Calculated properties

formula  symmetry  system  theory  lattice constant a [Å]  lattice constant c [Å]  mean distance from the doped site to its 6 nearest neighbours [Å]  change in volume per atom [%]
Hf₅TiC₃N₃  P3m1  Si substitutional on C (site 1 of 3), 1 in 9  r²SCAN  3.250  15.82  2.465  2.978